First-principles data

Measurements on Rh (Fm-3m) find a longitudinal speed of sound of 6190 m/s (fcc, 293 K), a transverse speed of sound of 3.47 km/s and a Debye temperature of 480 K (low-temperature value). r2SCAN meta-GGA gives Rh a longitudinal speed of sound of 6.34 km/s, a transverse speed of sound of 3.61 km/s and a Debye temperature of 497 K.
r2SCAN+rVV10 predicts that amorphous B53Mg47 oxynitride with 32% N (remark: a learned potential made the glass) has a longitudinal speed of sound of 7.22 km/s and a transverse speed of sound of 3.86 km/s.